Computed values

formula; symmetry; theory; result
CuI2Cl; P21/m; r2SCAN+rVV10 shifted to the HSE06 gap; "theoretical absorption onset energy minus bandgap 0.27 eV; direct absorption onset at α = 10 μm⁻¹ 1.98 eV; α_dir(589 nm) 20 per μm; theoretical maximum power conversion efficiency of a 0.5 μm thick solar cell from direct absorption 21.5 %"
Zn₂CsAsH₂; Cmcm, orthorhombic; r2SCAN; "electric field gradient Vzz at H -0.48 ×10²¹ V/m²; electric field gradient asymmetry η at the hydrogen nucleus 0.31; magnitude of the H quadrupole coupling constant 0.033 MHz; highest zero-field quadrupole resonance frequency of the H nuclei 0.027 MHz"